Crystal & Symmetry & Theory & m$_{spin}$(Gd) [μ_B] \\
\hline
CsGdTe$_{3}$Zn & Cmcm & PBE+D3 & 6.90 \\